Calculated properties

[r2SCAN with HSE06 band edges] scheelite SrWO₄, nitrogen-for-oxygen substitution (remark: further charges may be stable): unpaired electron number in the q = +3 state = 0.00, unpaired electron number in the q = +2 state = 1, unpaired electron number in the q = 0 state = 1, unpaired electron number in the q = -1 state = 0.00
[r2SCAN+U] WO₃ in P2₁/c: crystal density = 7.16 g/cm³ [measured: WO3 (triclinic, P-1): density 7.16 g/cm³]
[HSE06] MgZnS₂ in P4̄m2: K_HSE06 = 66 GPa, HSE06 shear modulus G = 26 GPa, HSE06 Young's modulus = 70 GPa
[r2SCAN+rVV10] trigonal SrMg₂As₂(0001)/hexagonal MoS₂(0001) interface: work of separation (WoS) = 0.501 J m⁻², shortest distance across the interface = 2.76 Å, interfacial dipole energy = -1.04 eV
[r²SCAN] Ti₃FeNi₂ in P4/mmm: compression modulus = 153 GPa
[mBEEF] TiTaGe in P4/nmm: mean atomic volume = 16.6 Å³ per atom
[r²SCAN] Mg₄Al₆O₁₂Te in I4̄3m: net magnetic moment μ = 0.00 μB/atom
[r²SCAN] SrGaGeH in P3m1: electron Fröhlich coupling constant = 0.318, electron-polaron binding energy Eb = 13 meV, electron effective mass including polaronic renormalisation = 0.28 mₑ, αh = 0.315, polaronic binding energy of a hole = 13 meV, polaronic hole mass = 0.45 mₑ
[r2SCAN+rVV10] Fe₅Ge in P3̄m1: density of states N(E) averaged over approximately EF ± 0.4 eV = 0.542 states/eV per atom, spin polarisation near the Fermi level = -36.57 %, largest atomic spin magnetic moment = 2.808 μB
[r²SCAN] La₃SnO₃ in C2/m, (010) slab, top layer La₃SnO₃, then La₃SnO₃: outward relaxation of surface La atoms relative to the slab center = -0.06 Å, outward relaxation of surface Sn atoms relative to the slab center = -0.86 Å
[HSE06] scheelite-type AgTcO₄ in I4₁/a: calculated smallest direct gap = 2.93 eV, calculated electronic band gap Eg with SOC included = 2.69 eV
[r2SCAN+D4] Ta₂MoTe₆ in C2/m: mean atomic volume = 26.9 Å³ per atom